crystal & symmetry & theory & result \\
\hline
Hf6CuP2 & P-62m & DFT (r2SCAN) & unscreened free-electron (Drude) plasma energy 3.33 eV; lowest bare plasma energy over all polarisations 2.37 eV; position of the lowest plasmon resonance 18.75 eV; αs (opaque sample) 46 %; luminous transmittance of a 10 nm thick film 23 %; hyperbolic spectral bandwidth Δ(ħω) 0.00 eV \\
TiNb2 & C2/m & DFT (r2SCAN) & unscreened free-electron (Drude) plasma energy 4.83 eV; lowest bare plasma energy over all polarisations 3.75 eV; position of the lowest plasmon resonance 10.85 eV; negative of the ratio of the real to the imaginary part of the permittivity at 633 nm 0.34; αs (opaque sample) 32 %; luminous transmittance of a 10 nm thick film 21 % \\
Sr2Ir12Si7 & P-6, no. 174 & DFT (r2SCAN) & unscreened free-electron (Drude) plasma energy 1.74 eV; lowest bare plasma energy over all polarisations 1.30 eV; position of the lowest plasmon resonance 21.32 eV; αs (opaque sample) 45 %; luminous transmittance of a 10 nm thick film 22 %; hyperbolic spectral bandwidth Δ(ħω) 0.00 eV \\
TiNiP2 & Pnma, no. 62 & DFT (r2SCAN) & unscreened free-electron (Drude) plasma energy 3.26 eV; lowest bare plasma energy over all polarisations 2.79 eV; position of the lowest plasmon resonance 21.52 eV; αs (opaque sample) 46 %; luminous transmittance of a 10 nm thick film 26 %; hyperbolic spectral bandwidth Δ(ħω) 0.00 eV \\
K3AgAu2Cl9 & P-3m1, no. 164 & r²SCAN+rVV10 & unscreened free-electron (Drude) plasma energy 2.65 eV; lowest bare plasma energy over all polarisations 2.20 eV; position of the lowest plasmon resonance 2.27 eV; transparency window width above the plasmon energy 1.64 eV; negative of the ratio of the real to the imaginary part of the permittivity at 633 nm 1.3; αs (opaque sample) 48 % \\
Sc8C3O4N & R-3m & DFT (r2SCAN) & unscreened free-electron (Drude) plasma energy 3.54 eV; lowest bare plasma energy over all polarisations 3.39 eV; position of the lowest plasmon resonance 1.16 eV; transparency window width above the plasmon energy 0.24 eV; αs (opaque sample) 66 %; luminous transmittance of a 10 nm thick film 55 % \\
Sc3NiGe3 & C2/m, no. 12 & DFT (r2SCAN) & unscreened free-electron (Drude) plasma energy 2.58 eV; lowest bare plasma energy over all polarisations 2.28 eV; position of the lowest plasmon resonance 16.13 eV; αs (opaque sample) 50 %; luminous transmittance of a 10 nm thick film 30 %; hyperbolic spectral bandwidth Δ(ħω) 0.00 eV \\
RhIr4Al5 & P4/mmm, no. 123 & DFT (r2SCAN) & unscreened free-electron (Drude) plasma energy 4.15 eV; lowest bare plasma energy over all polarisations 3.98 eV; position of the lowest plasmon resonance 21.39 eV; αs (opaque sample) 49 %; luminous transmittance of a 10 nm thick film 33 %; hyperbolic spectral bandwidth Δ(ħω) 0.00 eV \\
Hf4In5Ga2 & P2/m, no. 10 & DFT (r2SCAN) & unscreened free-electron (Drude) plasma energy 2.65 eV; lowest bare plasma energy over all polarisations 1.74 eV; position of the lowest plasmon resonance 14.41 eV; αs (opaque sample) 43 %; luminous transmittance of a 10 nm thick film 18 %; hyperbolic spectral bandwidth Δ(ħω) 0.00 eV \\
Sc5Ag4Ga & P4/mmm, no. 123 & DFT (r2SCAN) & unscreened free-electron (Drude) plasma energy 4.17 eV; lowest bare plasma energy over all polarisations 3.22 eV; position of the lowest plasmon resonance 11.58 eV; negative of the ratio of the real to the imaginary part of the permittivity at 633 nm 0.26; αs (opaque sample) 44 %; luminous transmittance of a 10 nm thick film 42 % \\
Pd6Au2Si & Amm2 & DFT (r2SCAN) & unscreened free-electron (Drude) plasma energy 4.98 eV; lowest bare plasma energy over all polarisations 4.10 eV; negative of the ratio of the real to the imaginary part of the permittivity at 633 nm 0.40; αs (opaque sample) 36 %; luminous transmittance of a 10 nm thick film 26 %; hyperbolic spectral bandwidth Δ(ħω) 0.00 eV \\
NdIrSi3 & I4mm, no. 107 & DFT (r2SCAN) & unscreened free-electron (Drude) plasma energy 4.11 eV; lowest bare plasma energy over all polarisations 3.93 eV; position of the lowest plasmon resonance 17.39 eV; αs (opaque sample) 44 %; luminous transmittance of a 10 nm thick film 21 %; hyperbolic spectral bandwidth Δ(ħω) 0.00 eV \\
Y3MgIn3Te8 & R-3m, no. 166 & r²SCAN+rVV10 & unscreened free-electron (Drude) plasma energy 2.14 eV; lowest bare plasma energy over all polarisations 2.01 eV; position of the lowest plasmon resonance 14.57 eV; αs (opaque sample) 68 %; luminous transmittance of a 10 nm thick film 48 %; hyperbolic spectral bandwidth Δ(ħω) 0.00 eV \\
Li5Ca7Sn11 & Cmcm, no. 63 & DFT (r2SCAN) & unscreened free-electron (Drude) plasma energy 2.18 eV; lowest bare plasma energy over all polarisations 0.69 eV; position of the lowest plasmon resonance 12.36 eV; αs (opaque sample) 53 %; luminous transmittance of a 10 nm thick film 24 %; hyperbolic spectral bandwidth Δ(ħω) 0.77 eV \\
Ca3Pd2Ge3 & Cmcm, no. 63 & DFT (r2SCAN) & unscreened free-electron (Drude) plasma energy 3.36 eV; lowest bare plasma energy over all polarisations 2.56 eV; position of the lowest plasmon resonance 13.74 eV; αs (opaque sample) 47 %; luminous transmittance of a 10 nm thick film 34 %; hyperbolic spectral bandwidth Δ(ħω) 0.00 eV \\
Ba4SrAl5Ge & P-6m2, no. 187 & DFT (r2SCAN) & unscreened free-electron (Drude) plasma energy 2.17 eV; lowest bare plasma energy over all polarisations 1.75 eV; position of the lowest plasmon resonance 10.22 eV; αs (opaque sample) 48 %; luminous transmittance of a 10 nm thick film 25 %; hyperbolic spectral bandwidth Δ(ħω) 0.00 eV \\